Computed values

Ce₃CI₅ (P-1) by r²SCAN+U (remark: One compound that might be among its lowest competing phases, Ce10C4I15 (structure by analogy, space group P-1, with 29 atoms in its primitive cell), went uncalculated, so the energy above the hull may be too low) → energy above the convex hull 0.0 meV/atom
Rb₂VCl₄F (P4/mmm) by r²SCAN+U+rVV10 → energy above the convex hull 1 meV/atom, mass per unit volume 2.90 g/cc
Li₄TlBr₅ (P3m1) by r²SCAN+rVV10 → energy above the convex hull 60 meV/atom, cohesive energy of the solid 3.14 eV per atom, mass per unit volume 3.79 g/cc, formation energy E_f calculated with spin–orbit coupling (SOC) -1.502 eV per atom
Sr₃YIrO₆ (R-3c) by DFT-r2SCAN → energy above the convex hull 0.0 meV/atom, cohesive energy of the solid 5.82 eV per atom, mass per unit volume 6.76 g/cc, formation energy E_f calculated with spin–orbit coupling (SOC) -2.763 eV per atom